Computed values

Ba3SeO6 (No. 12) by DFT-r2SCAN -> total magnetic moment 0.00 μB/formula unit
CrTaO4 (No. 109) by vdW-DF-C09 (remark: other calculations of this phase find no net moment) -> total spin moment 3.0 μB per formula unit
LaBi3Ge3Se9S3 (No. 161) by DFT-r2SCAN -> total magnetic moment 0.00 μB per formula unit
B2AsP (No. 160) by r2SCAN+rVV10 -> total spin moment 0.00 μB/formula unit
HgCN2 (No. 14) by r2SCAN+D4 -> net magnetic moment 0.00 μB/formula unit
Mg10Sb2Te7 (No. 5) by r2SCAN+rVV10 -> net moment per formula unit 0.00 μB
MnRuCl6 (C2/m) by DFT (LDA) (remark: another spin order may be lower) -> magnetic moment 6.24 μB per formula unit
RhNbO4 (No. 4) by DFT-r2SCAN -> total magnetic moment 0.00 μB/formula unit
Mn3Fe5 (No. 155) by DFT-PBEsol (remark: another spin order may be lower) -> total spin moment per formula unit 7.15 μB
HfNi5Pt6 (No. 65) by DFT-r2SCAN -> magnetic moment per formula unit 5.17 μB
chalcopyrite AgFeSe2 by optB88-vdW (remark: in its own antiferromagnetic order) -> total magnetic moment 0.00 μB per formula unit
ZrNO4 (No. 4) by r2SCAN+rVV10 -> total magnetic moment 0.00 μB per formula unit
Ba2US6 (No. 137) by r2SCAN+rVV10 -> total spin moment 2.00 μB per formula unit
Ta5Ru6Sn (No. 10) by DFT-r2SCAN -> net moment 0.00 μB/formula unit
Hg5Cl4 (No. 12) by r2SCAN+rVV10 -> total magnetic moment 0.00 μB/formula unit
GdAu4In3 (No. 229) by DFT-PBE -> net moment 7.2 μB/formula unit
Al8SbAs7 (No. 216) by DFT-HSE06 -> total magnetization per formula unit 0.00 μB
CaMgMnO4 (Pmc21) by r2SCAN+U (remark: the magnetic order is undecided) -> total magnetic moment 3.00 μB per formula unit
Mn2WAl (No. 225) by DFT-r2SCAN -> total magnetic moment 5.2 μB/formula unit
Ba2CoCuO6 (No. 164) by DFT-PBEsol -> magnetic moment per formula unit 0.00 μB
TiCoNiAl3 (No. 139) by DFT-PBEsol -> magnetic moment 0.47 μB per formula unit
Pd8AlSi3 (No. 221) by DFT-r2SCAN -> net magnetic moment 0.00 μB/formula unit
MgSnF4 (No. 5) by r2SCAN+rVV10 -> magnetic moment 0.00 μB per formula unit
FePt3Cd2 (No. 123) by DFT-PBEsol (remark: another spin order may be lower) -> magnetic moment 3.52 μB per formula unit
GdAs (No. 225) by optB88-vdW -> magnetic moment per formula unit 6.99 μB
Nb3Rh (No. 65) by DFT-r2SCAN -> total spin moment 0.00 μB per formula unit
HAsO3 (No. 15) by rev-vdW-DF2 -> total magnetic moment 0.00 μB per formula unit
Ca2Zr7O16 (No. 148) by DFT-r2SCAN -> total magnetic moment 0.00 μB/formula unit
Mn2Fe3In3 (No. 71) by DFT-r2SCAN -> magnetic moment per formula unit 0.00 μB
Co4Cr2O9 (No. 165) by DFT-r2SCAN -> total spin moment per formula unit 0.00 μB
CrF2 (No. 136) by r2SCAN+U -> net moment per formula unit 4.00 μB
BaNi2Zn (No. 51) by DFT-r2SCAN -> net magnetic moment 0.00 μB/formula unit